{"formula": "tetragonal Zn₃CdO₄", "sg": "P-4m2", "case": "(001) in-plane biaxial strain of -1.5%", "xc": "r2SCAN", "reflectance at 589 nm [%]": 13.31, "refractive index at 589 nm": 2.006, "extinction coefficient at 589 nm": 0.468, "refractive index at 193 nm": 1.907, "extinction coefficient at 193 nm": 0.493}
{"formula": "Mn2IrCo2PdGa2", "sg": "P-4m2", "case": "at 4 GPa", "xc": "PBEsol", "reflectance at 589 nm [%]": 52.16, "refractive index at 589 nm": 3.505, "extinction coefficient at 589 nm": 3.002, "refractive index at 193 nm": 1.591, "extinction coefficient at 193 nm": 1.760}
{"formula": "Sc2MnAgC", "sg": "P4/mmm", "case": "+2.25% shear strain between [001] and [110]", "xc": "PBEsol", "reflectance at 589 nm [%]": 38.40, "refractive index at 589 nm": 2.364, "extinction coefficient at 589 nm": 2.009, "refractive index at 193 nm": 1.469, "extinction coefficient at 193 nm": 1.881}
{"formula": "tetragonal Au₄TeSe₅", "sg": "I4/m", "xc": "PBEsol", "remark": "doubtful", "reflectance at 589 nm [%]": 78.80, "extinction coefficient at 589 nm": 5.099, "refractive index at 193 nm": 0.875}
{"formula": "W3MoO12", "sg": "I4mm", "case": "-2.4% uniaxial strain along [100]", "xc": "PBEsol", "reflectance at 589 nm [%]": 21.05, "refractive index at 589 nm": 2.581, "refractive index at 193 nm": 1.497, "extinction coefficient at 193 nm": 0.822}
{"formula": "AlB2-type NbB₂", "sg": "P6/mmm", "case": "applied [11-20]–[0001] shear of +1.5%", "xc": "r2SCAN", "reflectance at 589 nm [%]": 70.34, "refractive index at 589 nm": 2.175, "extinction coefficient at 589 nm": 4.388, "refractive index at 193 nm": 2.411, "extinction coefficient at 193 nm": 1.977}
{"formula": "tetragonal AgZrHfMg", "sg": "P4mm", "xc": "TM", "reflectance at 589 nm [%]": 61.42, "refractive index at 589 nm": 2.757, "extinction coefficient at 589 nm": 3.804, "refractive index at 193 nm": 1.166, "extinction coefficient at 193 nm": 1.899}
{"formula": "rhombohedral Au₄CaP₂", "sg": "R-3m", "xc": "PBEsol", "reflectance at 589 nm [%]": 50.94, "refractive index at 589 nm": 3.123, "extinction coefficient at 589 nm": 2.909, "refractive index at 193 nm": 1.602, "extinction coefficient at 193 nm": 1.831}